DFT results

[r²SCAN] Cd2AuLa in Cmcm: volume of the conventional unit cell = 387.7 Å³, number of atoms in the cell = 16, volume per atom = 24.23 Å³
[r²SCAN] Sn5Mn6TiGe in P6mm: volume of the unit cell = 234.3 Å³, number of atoms in the cell = 13
[PBEsol] aluminum in Fm-3m: unit cell volume (4 atoms) = 64.59 Å³
[vdW-DF-cx] Cs2Ag3Cl in P-3m1: unit-cell volume = 205.9 Å³, number of atoms in the cell = 6
[EAM (force field)] CuNiCo in P3m1: unit cell volume = 33.78 Å³, number of atoms in the cell = 3
[r²SCAN+rVV10] ScTaO3S in P21/c: volume of the unit cell (Z = 4) = 289.4 Å³
[PBEsol] RhZnTe in F-43m: unit-cell volume (Z = 4) = 226.2 Å³
[r²SCAN] V3BC2 in Pmma: volume of the conventional unit cell (Z = 16) = 879.4 Å³
[r²SCAN] iridium oxide in P42/mnm: unit cell volume = 63.67 Å³, number of atoms in the cell = 6
[r²SCAN] Ta2Ca2O6F in Fd-3m: volume of the unit cell = 1104 Å³, number of atoms in the cell = 88
[r²SCAN] Ta7HfN8 in Cmmm: volume of the conventional unit cell = 345.6 Å³, number of atoms in the cell = 32
[r²SCAN+U] LiCo3CrO5 in C2: cell volume V (Z = 4) = 371.2 Å³
[r²SCAN] PbPt4PdGe in P4/mmm: unit cell volume = 117.5 Å³, number of formula units Z = 1
[HSE06] MnHg4Se4Te in I-4: unit-cell volume = 595.7 Å³, number of atoms in the cell = 20, volume per atom = 29.79 Å³
[PET-OMat-S (machine-learned potential)] D022 niobium trialuminide: unit cell volume = 128.2 Å³, number of atoms in the cell = 8
[r²SCAN] CaNaBO3 in P213: unit cell volume = 347.0 Å³, number of atoms in the cell = 24, volume per atom = 14.46 Å³
[HSE06] LiLuNiPb in F-43m: volume of the conventional unit cell = 277.9 Å³, number of formula units Z = 4
[PBEsol] InHg2AgSe4 in C2: conventional cell volume = 450.5 Å³, number of formula units Z = 2
[r²SCAN+rVV10] calcium chloride in R-3m: volume of the unit cell (hexagonal axes, Z = 6) = 493.5 Å³
[vdW-DF2] ZrBiLaSrO6 in R3: unit cell volume (hexagonal axes, Z = 3) = 514.5 Å³
[PBEsol] MgTe2O5 in C2/c: conventional cell volume (Z = 4) = 449.5 Å³
[r²SCAN] ZnCd4Se5 in I-4: volume of the unit cell = 549.8 Å³, number of atoms in the cell = 20
[PET-OMat-S+D3(BJ) (machine-learned potential)] carbon ditelluride in Pa-3: unit cell volume = 404.2 Å³, number of formula units Z = 4
[r²SCAN+rVV10] Cu2LiSi3P3S3 in P31: conventional cell volume = 641.5 Å³, number of formula units Z = 3
[AM05] Sb3AlAs4 in P3m1: unit cell volume = 261.5 Å³, number of atoms in the cell = 8
[PBEsol] stannite SnHgCu2Se4: volume of the conventional unit cell (Z = 2) = 388.1 Å³, volume per atom = 24.26 Å³
[r²SCAN] Co3Ni2Be4B in P4/mmm: unit cell volume (10 atoms) = 82.90 Å³
[PBE] potassium pyrosulfate in C2: unit cell volume (22 atoms) = 429.9 Å³
[PET-MAD-S 1.6 (machine-learned potential)] InWO4 in Cmmm: cell volume V (Z = 2) = 142.9 Å³
[r²SCAN+rVV10] AlRu2Ge2 in P-4c2: volume of the conventional unit cell = 301.6 Å³, number of atoms in the cell = 20
[r²SCAN] Sr2TiO3F2 in P4/nmm: cell volume = 224.0 Å³, number of atoms in the cell = 16
[PBEsol] Be2Cd3Se4Te in R3m: volume of the conventional unit cell (hexagonal axes, Z = 3) = 736.3 Å³, volume per atom = 24.54 Å³